- Ti2O3F in P4/mmm: GGA-PBEsol magnetic moment per formula unit 0.00 μB
- CoAsP in P2₁/c: r2SCAN meta-GGA total magnetization per formula unit 0.00 μ_B
- CrLiBr₄ in P2/m: rVV10 (remark: other calculations of this phase find no net moment) magnetic moment 3.0 μB/formula unit
- CaCo2Si2 in I4/mmm: r2SCAN meta-GGA magnetic moment 0.00 μB per formula unit